Task: estimate the r2SCAN+rVV10 result for Cu(O2)F (C2221).
Answer: plasmonic quality −ε1/ε2 at 633 nm 0.18, sunlight absorbed by an opaque piece 48 %, width of hyperbolic range 0.14 eV and mean interband ε2 from 800 to 2500 nm 17